DFT results

When hexagonal CoRu3 (P-6m2) is calculated with r²SCAN, the volumetric mass density is 11.62 g/cm3, the decomposition energy ΔE_d (compound minus competing phases) is 108 meV per atom, the atomization energy per atom is 5.80 eV per atom and the N(E_F) is 0.81 per eV per atom.
When the point defect Va_{Cu}^0 in rhombohedral CaCuF6 (R-3) (32-atom supercell) is calculated with HSE, the average DOS within approximately ±0.4 eV of the Fermi level is 0.001 states/eV per atom, the total spin moment per cell is 1 Bohr magnetons and the maximum local spin moment is 0.661 Bohr magnetons.